{"compound": "In4 O9 Sc2", "space_group": "P-3c1, No. 165", "method": "TASK", "calculated excess of the least direct gap over the band gap in TASK [eV]": 0.11}
{"compound": "LiNbO3-type MgTiO3", "space_group": "R3c, No. 161", "method": "TASK", "calculated excess of the least direct gap over the band gap in TASK [eV]": 0.16}